Calculated properties

Task: estimate the r2SCANh result for Ca$_{7}$CuZn$_{8}$O$_{16}$ [P1].
Answer: volume 11.7 Å³ per atom

Task: estimate the r2SCAN result for La$_{2}$Yb$_{2}$Te$_{5}$ [Cmcm].
Answer: density 6.65 g/cm³, energy above competing phases 34 meV/atom, cohesive energy 4.41 eV/atom and states at Fermi level 0.54 per eV per atom

Task: estimate the PBEsol result for BaPb$_{3}$Se$_{3}$S [I4/mmm].
Answer: energy of formation -0.89 eV per atom

Q: What does r2SCAN+U give for AgMnO$_{2}$ [Cmcm] (remark: without LO-TO splitting)?
A: The top optical phonon is 673 cm⁻¹.

Q: What does HSE06 give for Cs3Ag2PuBr9 [P-3m1]?
A: The theoretical band gap is 0.00 eV.

Task: estimate the r2SCAN result for Y2CoIrGa [Imm2].
Answer: mean spins with what they induce (Co) 1.02 μB

Task: estimate the LDA result for SrAu$_{2}$Ga [Pnma] (compare: mixture).
Answer: theoretical band gap in LDA 0.00 eV

Q: What does r2SCAN+rVV10 give for Mn$_{2}$CrVTe$_{6}$ [R3]?
A: The quadrupole coupling size (V) is 1.70 MHz and the highest NQR line (V) is 0.365 MHz.